[r²SCAN] tetragonal HfAu₂ intermetallic (space group I4/mmm) (remark: elastically unstable): density = 17.3 g cm⁻³
[r2SCAN+rVV10] cubic MgHg₃Te₄ (magnesium mercury telluride) (space group P4̄3m): density = 6.86 g cm⁻³, energy relative to competing phases = 13 meV per atom, cohesive energy per atom = 2.12 eV atom⁻¹
[r²SCAN] tetragonal Sr₄PtSb₂ (strontium platinum antimonide) (space group I4̄2d): density = 5.59 g cm⁻³, energy relative to competing phases = 58 meV per atom, cohesive energy per atom = 3.66 eV atom⁻¹
[r²SCAN] triclinic Ge₂N (space group P1̄): density = 5.14 g cm⁻³, energy relative to competing phases = 91 meV per atom
[r2SCAN+rVV10] Si₀.₅₈Mg₀.₃₄Ca₀.₀₈O₁.₀₇N₀.₃₄ glass (remark: a learned potential made the glass): density = 2.76 g cm⁻³
[r2SCAN+D4] monoclinic germanium phosphide: density = 4.00 g cm⁻³ [measured: GeP (tetragonal high-pressure phase (distorted NaCl), quenched, I4mm): density = 4.9 g/cm³ (X-ray density)]
[r²SCAN] Li2Zn3P2H2 (space group P21): density = 3.39 g cm⁻³, energy relative to competing phases = 42 meV per atom, cohesive energy per atom = 2.51 eV atom⁻¹
[r²SCAN] orthorhombic W₃Mo₆MnCr₂ intermetallic (space group Imm2): density = 12.18 g cm⁻³, average nearest-neighbor distance = 2.661 angstrom, cell parameter a = 4.358 angstrom, b lattice parameter = 13.06 angstrom, length of lattice vector c = 6.159 angstrom, average distance from Cr to its 8 nearest neighbors = 2.665 angstrom
[r2SCAN+rVV10] chalcopyrite-type BeSiP₂: density = 2.48 g cm⁻³, energy relative to competing phases = -153 meV per atom, cohesive energy per atom = 4.40 eV atom⁻¹
[r2SCAN+rVV10] trigonal HfRePtSe₆ (hafnium rhenium platinum selenide) (space group P3m1): density = 8.301 g cm⁻³, average nearest-neighbor distance = 2.577 angstrom, cell parameter a = 3.702 angstrom, length of lattice vector c = 17.42 angstrom, average nearest-neighbor distance at the 6-coordinate Re site = 2.569 angstrom
[r²SCAN] monoclinic strontium yttrium niobate (space group P2₁/c): density = 5.34 g cm⁻³, cohesive energy per atom = 6.49 eV atom⁻¹
[r²SCAN] triclinic Ba₂Cl₃F₁₃ (space group P1): density = 3.11 g cm⁻³, cohesive energy per atom = 2.90 eV atom⁻¹
[r2SCAN+D4] PtTe (space group P-3m1): density = 10.62 g cm⁻³, density of states at the Fermi level = 0.445 per eV per atom
[r2SCAN+rVV10] amorphous Ge14Ga8Te78 (remark: a learned potential made the glass): density = 5.45 g cm⁻³
[r²SCAN] tetragonal BaLaThSc₂SiSbS (space group P4/nmm): density = 5.77 g cm⁻³, cohesive energy per atom = 4.97 eV atom⁻¹, density of states at the Fermi level = 0.548 per eV per atom
[r2SCAN+rVV10] amorphous Zr50Hf27La23 oxide (remark: a learned potential made the glass): density = 6.71 g cm⁻³
[r2SCAN+U] triclinic Fe₃TiO₆ (iron titanium oxide) (space group P1): density = 4.99 g cm⁻³, energy relative to competing phases = 20 meV per atom
[r²SCAN] triclinic Mn₃Al₂Si₃ (manganese aluminum silicide) (space group P1̄): density = 4.94 g cm⁻³
[r²SCAN] tetragonal BaPd₂P₂ (barium palladium phosphide) (space group I4/mmm): density = 7.21 g cm⁻³, energy relative to competing phases = 81 meV per atom, cohesive energy per atom = 4.22 eV atom⁻¹, density of states at the Fermi level = 0.38 per eV per atom
[r²SCAN] orthorhombic SrCu₄Zn₂ intermetallic (space group Pnma): density = 7.15 g cm⁻³, energy relative to competing phases = 56 meV per atom, cohesive energy per atom = 2.99 eV atom⁻¹, density of states at the Fermi level = 0.40 per eV per atom
[r²SCAN] TiWN3 (space group Imm2): density = 8.34 g cm⁻³, cohesive energy per atom = 6.37 eV atom⁻¹, density of states at the Fermi level = 0.26 per eV per atom
[r²SCAN] orthorhombic ScOs₃B₄ (scandium osmium boride) (space group Cmcm): density = 12.82 g cm⁻³, energy relative to competing phases = 27 meV per atom, cohesive energy per atom = 7.14 eV atom⁻¹, density of states at the Fermi level = 0.20 per eV per atom
[r2SCAN+rVV10] amorphous Ga23Ge8Te48Se21 (remark: a learned potential made the glass): density = 5.190 g cm⁻³, Young's modulus = 23.377 GPa, mean coordination number = 2.910, bond length (mean) = 2.608 angstrom, formation energy E_f = -0.233 eV atom⁻¹
[r2SCAN+rVV10] Ge₃₁Sb₇Te₃₂Se₃₀ glass (at.%) (remark: a learned potential made the glass): density = 5.02 g cm⁻³
[r²SCAN] orthorhombic BaHfAl intermetallic (space group Pmmn): density = 5.52 g cm⁻³, energy relative to competing phases = 79 meV per atom, cohesive energy per atom = 4.23 eV atom⁻¹, density of states at the Fermi level = 0.63 per eV per atom
[r²SCAN] tetragonal ThCoGeN (space group P4/nmm): density = 9.01 g cm⁻³, energy relative to competing phases = -20 meV per atom, cohesive energy per atom = 5.86 eV atom⁻¹, density of states at the Fermi level = 0.29 per eV per atom
[r2SCAN+rVV10] monoclinic C₁₂H₈N₂O₅ (space group C2/c): density = 1.61 g cm⁻³
[r2SCAN+rVV10] orthorhombic ScAlN₂ (scandium aluminum nitride) (space group Pna2₁): density = 3.44 g cm⁻³, energy relative to competing phases = 191 meV per atom, cohesive energy per atom = 6.16 eV atom⁻¹
[r2SCAN+rVV10] amorphous Al75Ge20Zr5 oxide (remark: a learned potential made the glass): density = 3.684 g cm⁻³, Young's modulus = 130.799 GPa, mean number of nearest neighbours around a cation = 4.696, bond length (mean) = 1.830 angstrom, formation energy E_f = -2.898 eV atom⁻¹
[r²SCAN] PdSnGe (space group C2/m): density = 7.92 g cm⁻³, energy relative to competing phases = 27 meV per atom, cohesive energy per atom = 4.06 eV atom⁻¹, density of states at the Fermi level = 0.23 per eV per atom
[r²SCAN] monoclinic Rb₂SiS₃ (space group C2/m): density = 2.72 g cm⁻³, energy relative to competing phases = -39 meV per atom, cohesive energy per atom = 3.81 eV atom⁻¹
[r2SCAN+U] monoclinic LiMn₄O₈ (lithium manganese oxide) (space group Cm): density = 4.31 g cm⁻³, energy relative to competing phases = 40 meV per atom